Simulation summary

Task: estimate the PBEsol+D3(BJ) result for Mg3Zn3STe5 in P3m1.
Answer: unit cell volume (Z = 1) 340.7 Å³ and volume per atom 28.39 Å³

Q: What does DFT (r2SCAN) give for Lu2Mo2Ni15 in R-3m?
A: The volume of the conventional unit cell (hexagonal axes, 57 atoms) is 711.4 Å³.